When Na3Ca3AsSb2 in P-62m is calculated with MS1, the heat of formation is -0.8 eV/atom. We ran PET-MAD-S 1.6 (machine-learned potential) on Pb3Hg2S3Te2 in I-4m2 and found that its heat of formation is -0.3 eV/atom. We ran r2SCAN+rVV10 on RbSe₅Sr₂U in Immm, orthorhombic and found that its heat of formation is -1.8 eV/atom. We ran r2SCAN+rVV10 on Mo₂S₇SeW₂ in P1, triclinic and found that its heat of formation is -1.0 eV/atom. We ran r²SCAN on Mg2Ag3Zn3 in Pmmm and found that its heat of formation is -0.1 eV/atom. When Sc5Pt2Bi in C2/c is calculated with r²SCAN, the heat of formation is -1.0 eV/atom. We ran r2SCAN+rVV10 on AuCsS in Cmcm, orthorhombic and found that its heat of formation is -0.9 eV/atom. When LaCu2HgSi in I4mm is calculated with HSE06, the heat of formation is -0.4 eV/atom. We ran r2SCAN+rVV10 on CuO₄V in Imma, orthorhombic and found that its heat of formation is -1.7 eV/atom. We ran HSE06+D3 on I₃IrTe₆ in R3̄c, rhombohedral and found that its heat of formation is -0.2 eV/atom. We ran r²SCAN on CoNi₃ in P6̄m2, hexagonal (remark: doubtful: it includes the strain energy of another functional's geometry) and found that its heat of formation is 0.0 eV/atom. When Ti2Co7 in C2/m is calculated with MACE-MPA-0 (machine-learned potential), the heat of formation is -0.2 eV/atom.